DFT results

Task: estimate the r2SCAN result for LiSrP in P63/mmc.
Answer: cell volume (Z = 2) 133.3 Å³

Task: estimate the SevenNet-l3i5+D3(BJ) (machine-learned potential) result for InGaO3 in Cm, no. 8.
Answer: unit cell volume 248.9 Å³, number of formula units Z 4 and volume per atom 12.45 Å³

Q: What does HSE06 give for ordered CsMg0.5Cd0.5As0.25P0.75 in Fmm2, no. 42?
A: The unit cell volume is 1463 Å³ and the number of atoms in the cell is 48.

Q: What does r2SCAN give for Sc3Ti5N8 in R-3m, no. 166?
A: The volume of the conventional unit cell (hexagonal axes, Z = 3) is 483.8 Å³.

Q: What does HSE06 give for MgBe3Se4 in P-4m2, no. 115?
A: The cell volume is 153.8 Å³ and the number of formula units Z is 1.

Task: estimate the r2SCAN+U result for TlMn3O6 in Cm, no. 8.
Answer: unit cell volume 292.0 Å³ and number of formula units Z 2

Task: estimate the r2SCAN result for Cu2GaBO4 in I-4, no. 82.
Answer: volume of the conventional unit cell (16 atoms) 156.0 Å³

Task: estimate the r2SCAN result for Zr3AlN in Cmcm, no. 63.
Answer: conventional cell volume 349.8 Å³ and number of atoms in the cell 20